Computed values

Formula	Symmetry	Theory	Result
monoclinic aluminum niobate	-	PET-OMat-S (machine-learned potential)	unit cell volume (Z = 4) 293.3 Å³
Mg6S5Se	P3m1	PET-MAD-S 1.6 (machine-learned potential)	unit cell volume 279.5 Å³; number of formula units Z 1; volume per atom 23.29 Å³
RbLaO2	R-3m	PET-OMAD-S (machine-learned potential)	unit cell volume (hexagonal axes) 230.5 Å³; number of atoms in the cell 12; volume per atom 19.21 Å³
Sc2Ag4Cu2B	I4/mmm	GGA-PBEsol	unit cell volume (18 atoms) 280.9 Å³; volume per atom 15.61 Å³
PdTeBr8	C2/m	r²SCAN+rVV10	unit cell volume 1247 Å³; number of formula units Z 4; volume per atom 31.17 Å³
Cs3KH4	Pm-3m	r²SCAN	unit cell volume 244.6 Å³; number of formula units Z 1
Y4SeS3Te2	C2	SevenNet-l3i5 (machine-learned potential)	unit cell volume (20 atoms) 622.5 Å³
Sr2CrTiO6	C2/m	r²SCAN+U	unit cell volume 230.8 Å³; number of formula units Z 2
barium hafnium sulfide	R-3	r²SCAN	unit cell volume (hexagonal axes, 30 atoms) 803.3 Å³; volume per atom 26.78 Å³
CsCaCO3F	P-6m2	r²SCAN	unit cell volume 113.1 Å³; number of atoms in the cell 7; volume per atom 16.15 Å³
Co3Ni3Cd2C2	P4mm	MACE-MPA-0 (machine-learned potential)	unit cell volume 113.8 Å³; number of formula units Z 1; volume per atom 11.38 Å³
K2NiF4-type dicalcium silicate	I4/mmm	r²SCAN+D4	unit cell volume 147.0 Å³; number of atoms in the cell 14